r²SCAN+U predicts that manganese pyroarsenate in #15 has a crystallographic density Dx of 4.41 g cm⁻³ and an energy above the convex hull of competing phases of -8 meV per atom.
DFT-r2SCAN predicts that Ga2WN4 in #33 has a crystallographic density Dx of 6.76 g cm⁻³, an energy above the convex hull of competing phases of 223 meV per atom and a cohesive energy of 5.04 eV atom⁻¹.
DFT-r2SCAN gives Cu2BeSiO4 in #7 a crystallographic density Dx of 4.91 g cm⁻³, an energy above the convex hull of competing phases of 155 meV per atom and a cohesive energy of 5.35 eV atom⁻¹.
r²SCAN+rVV10 gives Rb10MnGa3Al6O20(OH)4 in #1 a crystallographic density Dx of 3.88 g cm⁻³, an energy above the convex hull of competing phases of 30 meV per atom and a cohesive energy of 4.78 eV atom⁻¹.
DFT-r2SCAN predicts that RbNaCaI3Br in Pnma has a crystallographic density Dx of 3.71 g cm⁻³, an energy above the convex hull of competing phases of 16 meV per atom and a cohesive energy of 3.09 eV atom⁻¹.
r²SCAN+U predicts that TbBiV2W2O12 in #7 has a crystallographic density Dx of 7.94 g cm⁻³ and an energy above the convex hull of competing phases of 0 meV per atom.
r²SCAN+rVV10 gives GeSeS in #14 a crystallographic density Dx of 3.61 g cm⁻³, an energy above the convex hull of competing phases of 15 meV per atom and a cohesive energy of 3.62 eV atom⁻¹. In the lab, GeSeS (β) shows a density of 3.6 g/cm³ (after shock compression).
DFT-r2SCAN predicts that NaMgAs in P4/nmm has a crystallographic density Dx of 2.96 g cm⁻³, an energy above the convex hull of competing phases of -96 meV per atom and a cohesive energy of 2.68 eV atom⁻¹.
DFT-r2SCAN gives Sr2MgAlB3O9 in P63/m a crystallographic density Dx of 4.08 g cm⁻³, an energy above the convex hull of competing phases of 215 meV per atom and a cohesive energy of 6.14 eV atom⁻¹.
DFT-r2SCAN predicts that V6IrSi in #200 has a crystallographic density Dx of 8.31 g cm⁻³, an energy above the convex hull of competing phases of 19 meV per atom, a cohesive energy of 5.49 eV atom⁻¹ and a DOS at EF of 1.04 per eV per atom.
DFT-r2SCAN predicts that BaAu2O4 in I41/a has a crystallographic density Dx of 9.19 g cm⁻³, an energy above the convex hull of competing phases of -227 meV per atom and a cohesive energy of 4.11 eV atom⁻¹.
r²SCAN+rVV10 predicts that rhenium triiodide in #11 has a crystallographic density Dx of 6.42 g cm⁻³, an energy above the convex hull of competing phases of -50 meV per atom and a cohesive energy of 3.16 eV atom⁻¹. Experimentally, ReI3 (phase not stated) has a density of 6.37 g/cm³.